Calculations on Al3Ir2Co in P-3m1, trigonal with DFT-PBEsol yield an energy of mixing from CoAl and IrAl in the Pm-3m structure of 4.021 meV/atom.